Formula  Space group  System  Method  Remark  Result
orthorhombic LaCu₂AsN  Cmcm, no. 63  -  r²SCAN  -  mean Bader charge (La) 1.79 e; mean Bader charge (Cu) 0.30 e; mean Bader charge (As) -0.79 e; mean Bader charge (N) -1.58 e
orthorhombic RaBrCl  Pnma, no. 62  -  HSE  -  theoretical least direct gap 5.79 eV; theoretical band gap with spin-orbit coupling 5.61 eV; theoretical least direct gap with spin-orbit coupling 5.61 eV
monoclinic NbP₄O₁₂  C2/c, no. 15  -  r²SCAN  -  rms displacement along one axis at 298 K (Nb) 0.074 Å; rms displacement along one axis at 298 K (P) 0.082 Å; rms displacement along one axis at 298 K (O) 0.113 Å
amorphous Si11Se89  -  -  r2SCAN+rVV10  a learned potential made the glass  density 3.95 g/cm³
Pd5Ag2S  I4mm  -  vdW-DF-C09  -  density of states within about 0.2 eV of the Fermi level 0.426 states/eV per atom
cubic BaSnO₃  -  gap: G0W0, wavelength: 248, period: 100, width: 30, height: 150  r2SCAN with the gap of G₀W₀@r2SCAN, with independent particles  -  film's refractive index n at 248 nm 2.11; film's extinction coefficient k at 248 nm 0.18
cubic Ni₇Zn₆Ge₂  Fd-3m, no. 227  -  r²SCAN  -  interband ε2 (0.5 eV) 110; interband ε2 (0.75 eV) 75; interband ε2 (1 eV) 39; interband ε2 (1.25 eV) 20; interband ε2 (1.5 eV) 14; interband ε2 (2 eV) 11
triclinic Fe₃Ta₂Mo₂O₁₂  P1, no. 1  -  r2SCAN+U  -  volume 11.7 Å³ per atom
monoclinic Mg₂TaN₃  C2/m, no. 12  conduction electrons  r2SCAN with spin–orbit coupling  -  highest power factor over relaxation time (300 K) 10 ×10¹⁰ W/(m K² s); highest power factor over relaxation time (600 K) 28 ×10¹⁰ W/(m K² s); highest power factor over relaxation time (900 K) 48 ×10¹⁰ W/(m K² s)
SrIrAl4Si2  P4/mmm  -  HSE  -  bulk modulus 100 GPa
triclinic FeVMoO₇  P-1, no. 2  evaluated at temperature T = 300 K  r2SCAN+U  -  frequency below which heat is carried in 100 nm grains (90%) 340 cm-1
ordered Hf₀.₅Zr₀.₅O₂  Pc, no. 7  La–Si complex (La_Hf–Si_Hf), long-range-ordered alloy  PBE0  La_Hf–Si_Hf(-1) can rearrange into a lower defect; some electrons of La_Hf–Si_Hf(-3) may be the host's own  transition level above valence band (-1/-3) 5.64 eV
B32 LiIn  -  -  Meep, on r2SCAN  -  contrast of the mask's dense lines 95.2 %; mask's difference in best focus between two pitches 20.6 nm
monoclinic ZnBeTe₂  Cm, no. 8  -  r2SCAN+rVV10 and r2SCAN  -  strongest Raman line 137 cm-1; strongest Raman line percent of area 27; strongest Raman line efficiency 390 ×10⁻⁹ per cm per sr; total Raman efficiency 1500 ×10⁻⁹ per cm per sr; mean electronic permittivity 7.38
rhombohedral RbLuO₂  R-3m, no. 166  evaluated at temperature T = 300 K  r²SCAN  -  frequency below which heat is carried in 100 nm grains (50%) 95 cm-1; frequency below which heat is carried in 100 nm grains (90%) 166 cm-1
C24H24N2O2  P-1  -  r2SCAN+rVV10  -  field gradient Vzz (O) -18.7 ×10²¹ V/m²; field gradient's asymmetry (O) 0.45; quadrupole coupling size (O) 11.6 MHz; highest NQR line (O) 3.35 MHz; field gradient Vzz (N) -8.18 ×10²¹ V/m²; field gradient's asymmetry (N) 0.03